DFT results

* KCuSe (P63/mmc): r²SCAN net moment per formula unit 0.00 μB
* VZrNbS6 (No. 156): PBEsol (remark: another spin order may be lower) net moment per formula unit 1.05 μB
* CoMg2Br6 (No. 162): HSE06 (remark: other calculations of this phase find no net moment) net moment per formula unit 3.00 μB
* Al3SbTe3 (No. 186): r2SCAN+rVV10 net moment per formula unit 0.00 μB
* Mn3ZnTe4 (No. 160): r2SCAN+rVV10 (remark: not the ground state) net moment per formula unit 15.00 μB
* HfZr2N2 (Immm): r²SCAN net moment per formula unit 0.00 μB
* RbTiCl3 (C2/m): r2SCAN+U+rVV10 net moment per formula unit 0.00 μB
* Cr2Ca3O7 (No. 139): TASK (remark: not the ground state) net moment per formula unit 4.00 μB
* Cd4Te3Se (Pmm2): r2SCAN+rVV10 net moment per formula unit 0.00 μB
* Ni6Mg (No. 148): r²SCAN net moment per formula unit 3.52 μB
* SrRh2O4 (Pmmn): r²SCAN net moment per formula unit 0.00 μB
* Ni7FeB4 (No. 35): PBEsol+SOC (remark: another spin order may be lower) net moment per formula unit 1.83 μB
* V3PN (Cmcm): r²SCAN net moment per formula unit 0.00 μB
* Ta3Gd12SbO28 (No. 12): r²SCAN (remark: the magnetic order is undecided) net moment per formula unit 28.00 μB
* Fe4CdP4S (No. 139): PW91 (remark: another spin order may be lower) net moment per formula unit 4.06 μB
* MnSrLi3N3 (No. 148): r²SCAN net moment per formula unit 0.00 μB
* VO2 (No. 186): LDA (remark: another spin order may be lower) net moment per formula unit 1.00 μB
* CoCrSeTe (No. 156): PBEsol (remark: another spin order may be lower) net moment per formula unit 4.85 μB
* Pa2ThAgN5 (No. 160): r²SCAN net moment per formula unit 0.00 μB
* CdSiP2 (No. 33): r2SCAN+rVV10 net moment per formula unit 0.00 μB
* Co3O4 (No. 227): RPBE (remark: in its own antiferromagnetic order) net moment per formula unit 0.00 μB
* CaRbH3 (No. 221): r2SCAN+rVV10 net moment per formula unit 0.00 μB
* Co12Fe5La2 (No. 166): r²SCAN net moment per formula unit 32.88 μB
* FeBa2F6 (No. 139): TASK (remark: other calculations of this phase find no net moment) net moment per formula unit 4.00 μB